DFT results

formula, symmetry, case, functional, remark, result
InAs3O9, Cc, p-type conduction, r2SCAN + SOC, -, S at carrier concentration 1e+18 cm⁻³ and T = 300 K 661 uV/K; S at carrier concentration 1e+19 cm⁻³ and T = 300 K 463 uV/K; S at carrier concentration 1e+20 cm⁻³ and T = 300 K 269 uV/K; S at carrier concentration 1e+21 cm⁻³ and T = 300 K 98 uV/K
Zr3Ni2Pd2Sb4, Pm, holes, HSE06 + SOC, -, S at carrier concentration 1e+18 cm⁻³ and T = 300 K -17 uV/K; S at carrier concentration 1e+19 cm⁻³ and T = 300 K -16 uV/K; S at carrier concentration 1e+20 cm⁻³ and T = 300 K -14 uV/K; S at carrier concentration 1e+21 cm⁻³ and T = 300 K 9 uV/K
La2Te4O11, C2/c, p-type conduction, HSE06 + SOC, -, S at carrier concentration 1e+18 cm⁻³ and T = 300 K 573 uV/K; S at carrier concentration 1e+19 cm⁻³ and T = 300 K 375 uV/K; S at carrier concentration 1e+20 cm⁻³ and T = 300 K 185 uV/K
PdSnS, Pca21, p-type conduction, HSE06 + SOC, -, S at carrier concentration 1e+18 cm⁻³ and T = 300 K 533 uV/K; S at carrier concentration 1e+19 cm⁻³ and T = 300 K 342 uV/K; S at carrier concentration 1e+20 cm⁻³ and T = 300 K 177 uV/K; S at carrier concentration 1e+21 cm⁻³ and T = 300 K 52 uV/K
ordered Ba0.5Ca0.5Al2O4, P-31m, p-type conduction, HSE06 + SOC, -, S at carrier concentration 1e+18 cm⁻³ and T = 300 K 702 uV/K; S at carrier concentration 1e+19 cm⁻³ and T = 300 K 505 uV/K; S at carrier concentration 1e+20 cm⁻³ and T = 300 K 314 uV/K; S at carrier concentration 1e+21 cm⁻³ and T = 300 K 154 uV/K
Na2PdH4, I4/mmm, p-type conduction, r2SCAN + SOC, -, S at carrier concentration 1e+18 cm⁻³ and T = 300 K 671 uV/K; S at carrier concentration 1e+19 cm⁻³ and T = 300 K 473 uV/K; S at carrier concentration 1e+20 cm⁻³ and T = 300 K 277 uV/K; S at carrier concentration 1e+21 cm⁻³ and T = 300 K 102 uV/K
WMoSe3S, P-6m2, electrons, HSE06 + SOC, -, S at carrier concentration 1e+18 cm⁻³ and T = 300 K -420 uV/K; S at carrier concentration 1e+19 cm⁻³ and T = 300 K -226 uV/K; S at carrier concentration 1e+20 cm⁻³ and T = 300 K -57 uV/K
BaTe2O6, Cmcm, p-type conduction, r2SCAN + SOC, -, S at carrier concentration 1e+18 cm⁻³ and T = 300 K 680 uV/K; S at carrier concentration 1e+19 cm⁻³ and T = 300 K 482 uV/K; S at carrier concentration 1e+20 cm⁻³ and T = 300 K 285 uV/K; S at carrier concentration 1e+21 cm⁻³ and T = 300 K 114 uV/K
Nd3InC, Pm-3m, electrons, r2SCAN + SOC, "The undoped crystal's own electrons and holes change the coefficient by 10 μV/K or more up to 10²¹ per cm³ at 300 K, up to 10²¹ at 600 K and up to 10²¹ at 900 K, and the second set's often at heavier doping and lower temperature too. Those values, of which some even have their sign reversed, hang on the overlap, and on giving electrons and holes the same relaxation time. r2SCAN can close a real gap. In the DFT code and without spin-orbit coupling, HSE06 gives these bands no gap", S at carrier concentration 1e+18 cm⁻³ and T = 300 K 13 uV/K; S at carrier concentration 1e+19 cm⁻³ and T = 300 K 12 uV/K; S at carrier concentration 1e+20 cm⁻³ and T = 300 K 7 uV/K; S at carrier concentration 1e+21 cm⁻³ and T = 300 K -32 uV/K
Bi2P4O13, C2/c, electrons, r2SCAN + SOC, -, S at carrier concentration 1e+18 cm⁻³ and T = 300 K -668 uV/K; S at carrier concentration 1e+19 cm⁻³ and T = 300 K -470 uV/K; S at carrier concentration 1e+20 cm⁻³ and T = 300 K -271 uV/K; S at carrier concentration 1e+21 cm⁻³ and T = 300 K -70 uV/K
ZnC8O4F4·4H2O, P-1, electrons in the conduction band, r2SCAN + SOC, "The electrons are so heavy that they may hop rather than move in bands, which the calculation assumes", S at carrier concentration 1e+18 cm⁻³ and T = 300 K -682 uV/K; S at carrier concentration 1e+19 cm⁻³ and T = 300 K -484 uV/K; S at carrier concentration 1e+20 cm⁻³ and T = 300 K -287 uV/K; S at carrier concentration 1e+21 cm⁻³ and T = 300 K -100 uV/K
Sn(SO3)2, P21/c, p-type conduction, HSE06 + SOC, -, S at carrier concentration 1e+18 cm⁻³ and T = 300 K 606 uV/K; S at carrier concentration 1e+19 cm⁻³ and T = 300 K 408 uV/K; S at carrier concentration 1e+20 cm⁻³ and T = 300 K 217 uV/K; S at carrier concentration 1e+21 cm⁻³ and T = 300 K 67 uV/K
KNO2, Cm, electrons in the conduction band, HSE06 + SOC, "The electrons are so heavy that they may hop rather than move in bands, which the calculation assumes", S at carrier concentration 1e+18 cm⁻³ and T = 300 K -788 uV/K; S at carrier concentration 1e+19 cm⁻³ and T = 300 K -590 uV/K; S at carrier concentration 1e+20 cm⁻³ and T = 300 K -392 uV/K; S at carrier concentration 1e+21 cm⁻³ and T = 300 K -197 uV/K
ordered Mg0.25Zn0.75Se, P-43m, p-type conduction, r2SCAN + SOC, -, S at carrier concentration 1e+18 cm⁻³ and T = 300 K 524 uV/K; S at carrier concentration 1e+19 cm⁻³ and T = 300 K 328 uV/K; S at carrier concentration 1e+20 cm⁻³ and T = 300 K 151 uV/K; S at carrier concentration 1e+21 cm⁻³ and T = 300 K 51 uV/K
Ba4AgAuO6, Cmcm, p-type conduction, r2SCAN + SOC, -, S at carrier concentration 1e+18 cm⁻³ and T = 300 K 552 uV/K; S at carrier concentration 1e+19 cm⁻³ and T = 300 K 355 uV/K; S at carrier concentration 1e+20 cm⁻³ and T = 300 K 172 uV/K; S at carrier concentration 1e+21 cm⁻³ and T = 300 K 50 uV/K
CuAl2AsSe2, I-4m2, electrons in the conduction band, HSE06 + SOC, -, S at carrier concentration 1e+18 cm⁻³ and T = 300 K -303 uV/K; S at carrier concentration 1e+19 cm⁻³ and T = 300 K -131 uV/K; S at carrier concentration 1e+20 cm⁻³ and T = 300 K -53 uV/K
SrCuSeF, P4/nmm, p-type conduction, r2SCAN + SOC, -, S at carrier concentration 1e+18 cm⁻³ and T = 300 K 589 uV/K; S at carrier concentration 1e+19 cm⁻³ and T = 300 K 392 uV/K; S at carrier concentration 1e+20 cm⁻³ and T = 300 K 209 uV/K; S at carrier concentration 1e+21 cm⁻³ and T = 300 K 71 uV/K
RbF·H2O, Pnma, electrons, r2SCAN + SOC, -, S at carrier concentration 1e+18 cm⁻³ and T = 300 K -406 uV/K; S at carrier concentration 1e+19 cm⁻³ and T = 300 K -215 uV/K; S at carrier concentration 1e+20 cm⁻³ and T = 300 K -69 uV/K
AlSiP3, Pnma, p-type conduction, HSE06 + SOC, -, S at carrier concentration 1e+18 cm⁻³ and T = 300 K 501 uV/K; S at carrier concentration 1e+19 cm⁻³ and T = 300 K 306 uV/K; S at carrier concentration 1e+20 cm⁻³ and T = 300 K 132 uV/K; S at carrier concentration 1e+21 cm⁻³ and T = 300 K 17 uV/K
MgZrN2, R-3m, electrons in the conduction band, HSE06 + SOC, -, S at carrier concentration 1e+18 cm⁻³ and T = 300 K -488 uV/K; S at carrier concentration 1e+19 cm⁻³ and T = 300 K -293 uV/K; S at carrier concentration 1e+20 cm⁻³ and T = 300 K -120 uV/K; S at carrier concentration 1e+21 cm⁻³ and T = 300 K -31 uV/K
Na2SeO4, Fddd, p-type conduction, r2SCAN + SOC, "The holes are so heavy that they may hop rather than move in bands, which the calculation assumes", S at carrier concentration 1e+18 cm⁻³ and T = 300 K 779 uV/K; S at carrier concentration 1e+19 cm⁻³ and T = 300 K 581 uV/K; S at carrier concentration 1e+20 cm⁻³ and T = 300 K 383 uV/K; S at carrier concentration 1e+21 cm⁻³ and T = 300 K 185 uV/K
SrY2F8, C2/m, electrons, r2SCAN + SOC, -, S at carrier concentration 1e+18 cm⁻³ and T = 300 K -502 uV/K; S at carrier concentration 1e+19 cm⁻³ and T = 300 K -306 uV/K; S at carrier concentration 1e+20 cm⁻³ and T = 300 K -132 uV/K; S at carrier concentration 1e+21 cm⁻³ and T = 300 K -37 uV/K
CuMg2InSe4, Cm, p-type conduction, HSE06 + SOC, -, S at carrier concentration 1e+18 cm⁻³ and T = 300 K 554 uV/K; S at carrier concentration 1e+19 cm⁻³ and T = 300 K 358 uV/K; S at carrier concentration 1e+20 cm⁻³ and T = 300 K 175 uV/K; S at carrier concentration 1e+21 cm⁻³ and T = 300 K 52 uV/K
Pb3Zr2TiO9, Cm, holes, HSE06 + SOC, -, S at carrier concentration 1e+18 cm⁻³ and T = 300 K 515 uV/K; S at carrier concentration 1e+19 cm⁻³ and T = 300 K 318 uV/K; S at carrier concentration 1e+20 cm⁻³ and T = 300 K 134 uV/K; S at carrier concentration 1e+21 cm⁻³ and T = 300 K 40 uV/K
Ba2ZnZrS5, Cmc21, p-type conduction, HSE06 + SOC, -, S at carrier concentration 1e+18 cm⁻³ and T = 300 K 572 uV/K; S at carrier concentration 1e+19 cm⁻³ and T = 300 K 376 uV/K; S at carrier concentration 1e+20 cm⁻³ and T = 300 K 192 uV/K
ordered Mg0.5Cd0.5Te, P3m1, electrons in the conduction band, r2SCAN + SOC, -, S at carrier concentration 1e+18 cm⁻³ and T = 300 K -252 uV/K; S at carrier concentration 1e+19 cm⁻³ and T = 300 K -93 uV/K; S at carrier concentration 1e+20 cm⁻³ and T = 300 K -25 uV/K
rucklidgeite (PbBi2Te4), -, electrons in the conduction band, r2SCAN + SOC, "The undoped crystal's own electrons and holes change the coefficient by 10 μV/K or more up to 10¹⁸ per cm³ at 300 K, up to 10¹⁹ at 600 K and up to 10²⁰ at 900 K, and the second set's often at heavier doping and lower temperature too. Those values, of which some even have their sign reversed, hang on the gap, and on giving electrons and holes the same relaxation time. r2SCAN usually makes a gap too narrow. HSE06 gives these bands a gap of 0.11 eV", S at carrier concentration 1e+18 cm⁻³ and T = 300 K -72 uV/K; S at carrier concentration 1e+19 cm⁻³ and T = 300 K -149 uV/K; S at carrier concentration 1e+20 cm⁻³ and T = 300 K -39 uV/K
monazite-type BiPO4, P21/c, electrons, r2SCAN + SOC, -, S at carrier concentration 1e+18 cm⁻³ and T = 300 K -590 uV/K; S at carrier concentration 1e+19 cm⁻³ and T = 300 K -393 uV/K; S at carrier concentration 1e+20 cm⁻³ and T = 300 K -205 uV/K; S at carrier concentration 1e+21 cm⁻³ and T = 300 K -70 uV/K
Zn4OS3, P-43m, p-type conduction, HSE06 + SOC, -, S at carrier concentration 1e+18 cm⁻³ and T = 300 K 601 uV/K; S at carrier concentration 1e+19 cm⁻³ and T = 300 K 405 uV/K; S at carrier concentration 1e+20 cm⁻³ and T = 300 K 222 uV/K; S at carrier concentration 1e+21 cm⁻³ and T = 300 K 87 uV/K
YMgGa, P-62m, electrons in the conduction band, r2SCAN + SOC, "The undoped crystal's own electrons and holes change the coefficient by 10 μV/K or more up to 10²¹ per cm³ at 300 K, up to 10²¹ at 600 K and up to 10²¹ at 900 K, and the second set's often at heavier doping and lower temperature too. Those values hang on the overlap, and on giving electrons and holes the same relaxation time. r2SCAN can close a real gap. HSE06 gives these bands no gap", S at carrier concentration 1e+18 cm⁻³ and T = 300 K -16 uV/K; S at carrier concentration 1e+19 cm⁻³ and T = 300 K -16 uV/K; S at carrier concentration 1e+20 cm⁻³ and T = 300 K -18 uV/K; S at carrier concentration 1e+21 cm⁻³ and T = 300 K -31 uV/K
Sr2Cu2O5, Pbam, electrons in the conduction band, HSE06 + SOC, -, S at carrier concentration 1e+18 cm⁻³ and T = 300 K -400 uV/K; S at carrier concentration 1e+19 cm⁻³ and T = 300 K -221 uV/K; S at carrier concentration 1e+20 cm⁻³ and T = 300 K -104 uV/K; S at carrier concentration 1e+21 cm⁻³ and T = 300 K -38 uV/K
CaMg5Bi4, P-3m1, p-type conduction, HSE06 + SOC, -, S at carrier concentration 1e+18 cm⁻³ and T = 300 K -56 uV/K; S at carrier concentration 1e+19 cm⁻³ and T = 300 K -13 uV/K; S at carrier concentration 1e+20 cm⁻³ and T = 300 K 57 uV/K